r2SCAN+rVV10 predicts that RbPbPS₄ (space group P2₁2₁2₁, no. 19) has a Rb-projected ⟨ωph⟩ of 65 cm^-1, a Pb-projected ⟨ωph⟩ of 57 cm^-1, a P-projected ⟨ωph⟩ of 404 cm^-1 and a S-projected ⟨ωph⟩ of 225 cm^-1. DFT (r2SCAN) predicts that Sr2Zn4AlGe3 (space group P-4m2) has a CIE 1976 lightness of 75, a CIELAB a* of 3, a colour coordinate b* of -6 and a CIELAB chroma C* of 7. r2SCAN+rVV10 gives Rb2SnBr2Cl4 (space group I4/mmm) a mean Bader atomic volume of rubidium of 28.1 Å3, a mean Bader atomic volume of tin of 12.9 Å3, a mean Bader atomic volume of bromine of 35.9 Å3 and a mean Bader atomic volume of chlorine of 31.5 Å3. DFT (r2SCAN) gives Li₂YSbO (space group P4/mmm, no. 123) a shortest Li–O bond length of 2.17 Å, a shortest Y–O bond length of 2.27 Å and a shortest Y–Sb bond length of 3.07 Å. DFT (r2SCAN) gives Y₂RhCu intermetallic (space group P4/mmm, no. 123) an absorption cross section per unit volume of a small sphere in water from 400 to 700 nm of 25 μm²/μm³ and an absorption cross section per unit volume of a small sphere in water from 700 to 1350 nm of 7.1 μm²/μm³. DFT (r2SCAN) predicts that Li₁₅Ge₄ (lithium germanide) (space group I4̄3d, no. 220) has a superconducting gap Δ of 0.14 meV, a relative spread of the superconducting gap of 14 %, a London penetration depth λL of 140 nm, a SC coherence length (ξ) of 220 nm, an electronic specific heat coefficient γ including electron-phonon enhancement of 26 mJ/(K² mol of formula units) and an electronic density of states N(EF) for both spin directions of 0.40 per eV per atom. r2SCAN+rVV10 with HSE06 band edges predicts that an orthorhombic Ba₃P₄ (100)/orthorhombic CaSc₂O₄ (001) junction has a valence band offset of Ba₃P₄ with respect to CaSc₂O₄ of 2.73 eV and a conduction band offset of Ba₃P₄ with respect to CaSc₂O₄ of -1.39 eV. BEEF-vdW predicts that the neutral Y_Sr defect in SrMg₂Y intermetallic (space group P4/mmm, no. 123) (periodic cell with 32 atoms) has a density of states within about 0.4 eV of the Fermi energy of 0.993 states/eV per atom.